Computed values

When BaAgZrF7 (Pnma, no. 62) is calculated with r2SCAN, the per-atom electron population of the occupied F(2p) states is 5.6 and the F 2p-band center vs. VBM (occupied states) is -3.96 eV.
When aluminum substituting for tin adjacent to niobium substituting for tin (Al_Sn–Nb_Sn) in rutile tin dioxide (P4_2/mnm, no. 136) is calculated with HSE06, the total magnetic moment in charge state +1 is 1 μ_B and the total magnetic moment in charge state 0 is 0 μ_B.
When Rb7BaHfNb7O24 (R3m, no. 160) is calculated with r2SCAN, for one domain at 0 K, the absolute value of the piezoelectric charge constant d33 along the c axis is 9.2 pC/N.
We ran PET-OMat-S (machine-learned potential) on RbK3Na2As2 (P3m1) (remark: without LO-TO splitting) and found that its ω_max(Γ) is 153 cm-1.
When CaAgSb2 (P4/nmm, no. 129) is calculated with r2SCAN+rVV10, the light transmittance τv of a 10 nm layer is 67 %, the bandwidth of hyperbolic dispersion is 0.00 eV and the mean interband ε″ (800–2500 nm) is 37.
When the (11-20) surface of RbLiPdF6 (P312, no. 149) (slab thickness = 7.9 Å) is calculated with r2SCAN+D3(BJ)-ATM, the surface electron affinity is 7.49 eV.
When CoNi4Pt3 (P4/mmm, no. 123) is calculated with r2SCAN, the site-projected magnetic moment of Co is 2.09 μ_B.
We ran HSE06+SOC on CdZnO2 (Pna2_1, no. 33) and found that its undoped Seebeck coefficient α at 900 K (scattering rate ∝ DOS) is -871 μV/K.
When the (110) surface of AgSnO(PO4) (C2/c, no. 15) (Ag-terminated, with O and OP beneath, from the bulk band edges) is calculated with HSE06, the E_vac − E_VBM is 6.92 eV.
We ran r2SCAN on AgMgF3 (R-3c, no. 167) and found that its ΔE_hull is 0.0 meV/atom, its crystal binding energy relative to isolated atoms is 4.22 eV/atom and its D_calc is 5.27 g/cm³.
When Hf2ZrIn3 (Cmmm, no. 65) is calculated with AM05 (remark: doubtful: it includes the strain energy of another functional's geometry), the formation enthalpy is -0.28 eV/atom.
We ran r2SCAN+U on Ba2Co3F10 (C2/m, no. 12) and found that its net magnetic moment μ is 0.00 μB per atom.
We ran r2SCAN on Ta2Nb9 (C2/m, no. 12) and found that its Fermi-level density of states g(EF) in the presence of SOC is 1.39 per eV per atom and its E_coh with spin-orbit coupling is 6.57 eV/atom.
When Ba3Y2H2O5 (Imm2) is calculated with r2SCAN, the ΔE_hull is 4 meV/atom, the crystal binding energy relative to isolated atoms is 5.48 eV/atom and the D_calc is 5.01 g/cm³.
We ran r2SCAN on PtCu4Au2 (I4/mmm) and found that its CIELAB lightness L* is 82, its a* value is 3, its CIE 1976 b* coordinate is 2 and its chroma C* is 3.
When interstitial Mo in wolframite-type MgMoO4 (P2/c) is calculated with r2SCAN with HSE06 band edges (remark: further charges may be stable), the (6+/5+) transition level above the valence band is 1.29 eV, the (6+/5+) transition level below the conduction band is 2.66 eV, the (4+/2+) transition level above the valence band is 1.95 eV and the (4+/2+) transition level below the conduction band is 1.99 eV.